Computed values

| Formula | Symmetry | Theory | Theoretical lowest direct bandgap [eV] |
|---|---|---|---|
| Cm(IO3)3 | P21/c | DFT (r2SCAN) | 3.59 |